Calculated properties

Q: What does r²SCAN+U give for Na2CeMnO4 (P2/m)?
A: The ρ_calc is 4.78 g cm⁻³ and the energy relative to the most stable decomposition products is 30 meV/atom.

Task: estimate the r²SCAN+rVV10 result for AuPb2I7 (P-1, no. 2).
Answer: bulk modulus B0 18 GPa

Task: estimate the r2SCAN result for NdRbP4O12 (C2/c, no. 15) (remark: 4f levels left out).
Answer: rate of change of the band gap with pressure 148 meV/GPa, theoretical band-gap deformation potential dE_g/d ln V -4.64 eV, theoretical slope of the minimum direct gap vs. ln(V/V0) -4.50 eV and bulk modulus 31.3 GPa

Task: estimate the r2SCAN result for a (110)-oriented surface of NiCrY2Si4 (Pmmn, no. 59).
Answer: surface energy σ 1.6 J m-2

Q: What does r²SCAN with spin–orbit coupling give for n-type carriers in Pd2Ni2TiZrHfAs4 (Pm, no. 6) (remark: The undoped crystal's own electrons and holes change the coefficient by 10 μV/K or more up to 10²⁰ per cm³ at 300 K, up to 10²¹ at 600 K and up to 10²¹ at 900 K, and the second set's often at heavier doping and lower temperature too. Those values hang on the overlap, and on giving electrons and holes the same relaxation time. r2SCAN can close a real gap. HSE06 gives these bands no gap)?
A: The thermopower at 300 K for a doping level of 1e+18 cm⁻³ is 0 uV/K, the thermopower at 300 K for a doping level of 1e+19 cm⁻³ is -1 uV/K, the thermopower at 300 K for a doping level of 1e+20 cm⁻³ is -13 uV/K and the thermopower at 300 K for a doping level of 1e+21 cm⁻³ is -64 uV/K.

Task: estimate the r²SCAN+rVV10 and r²SCAN result for AlAgSe2 (P-4m2, no. 115).
Answer: max. thickness-shear k² 1.5 %, max. e31,f (clamped film) 0.19 C/m2 and maximum thin-film energy harvesting figure of merit 0.46 GPa

Task: estimate the r²SCAN+rVV10 result for GaLaBa2Se5 (P-1, no. 2).
Answer: main component Vzz of the EFG tensor at La 3.43 ×10²¹ V/m², electric field gradient asymmetry η at the lanthanum nucleus 0.30, modulus of the lanthanum nuclear quadrupole coupling e²Qq/h 17.1 MHz, highest La NQR frequency 3.63 MHz, main component Vzz of the EFG tensor at Ga -4.09 ×10²¹ V/m² and electric field gradient asymmetry η at the gallium nucleus 0.91

Task: estimate the PET-OMat-S (machine-learned potential) result for GaYLi2Te4 (I-4, no. 82) (remark: without LO-TO splitting).
Answer: highest phonon wavenumber at q = 0 (without LO–TO splitting) 290 cm⁻¹